DFT results

HSE06 run on F6Rb2Zn in No. 225 finished: calculated minimum vertical gap between the valence and conduction bands = 2.17 eV
r²SCAN run on N2ScY in No. 166, (21-34) face, terminated by N2ScY over N2ScY, from the bulk band edges finished: surface ionization potential (IP) = 3.37 eV
GGA-PBEsol run on Al3CuRh2W2 in No. 99 (remark: without LO-TO splitting) finished: highest Γ-point phonon frequency = 358 cm⁻¹
r²SCAN shifted to the HSE06 gap run on Li8Sb2Se in Immm finished: calculated onset–gap separation (E_onset − E_gap) = 0.67 eV, direct-transition absorption onset at α = 10 × 10⁴ cm⁻¹ = 3.02 eV, direct-transition absorption coefficient α(589 nm) = 2.5 per μm, ideal solar cell efficiency for a 0.5 μm thick absorber with direct absorption only = 15.6 %